Formula & Space group & Case & Method & Result \\
\hline
PdAu2InSb & P3m1, No. 156 & at the lattice parameters of PdNi2InSb & MS-PBEl & density of states within about 0.2 eV of the Fermi level 0.237 states/eV per atom \\
W2AlSb3 & P-4m2 & - & HISS & density of states within about 0.2 eV of the Fermi level 0.597 states/eV per atom \\
Mg3La4Sc & - & (110) slab, approximately 11 Å thick, with Y on the outermost La sites & r2SCAN & density of states within about 0.2 eV of the Fermi level 1.335 states/eV per atom \\
(110) Nb5S2 surface & I4/mmm, No. 139 & 11.8 Å thin film & r2SCAN+rVV10 & density of states within about 0.2 eV of the Fermi level 0.732 states/eV per atom \\
TaNbTi & Imma, No. 74 & - & r2SCAN & density of states within about 0.2 eV of the Fermi level 1.343 states/eV per atom; shear modulus (Hill average) 39.11 GPa; Young's modulus (Hill average) 108.7 GPa; Poisson's ratio (Hill average) 0.389; longitudinal speed of sound in a polycrystal 4.632 km/s; transverse speed of sound in a polycrystal 1.974 km/s \\
Y2HfN & Immm, No. 71 & at the lattice parameters of Sc2HfN & PBEsol & density of states within about 0.2 eV of the Fermi level 0.927 states/eV per atom; mean Fermi velocity 3.330 10⁵ m/s \\
Sc3CuO & Cmcm, No. 63 & +2% axial strain along [100] at fixed cross-section & PBEsol & density of states within about 0.2 eV of the Fermi level 0.886 states/eV per atom; energy relative to the unstrained cell 3.377 meV/atom; uniaxial stress, positive in tension 3.556 GPa \\
ScTiO & P4/nmm & - & optB86b-vdW & density of states within about 0.2 eV of the Fermi level 0.765 states/eV per atom \\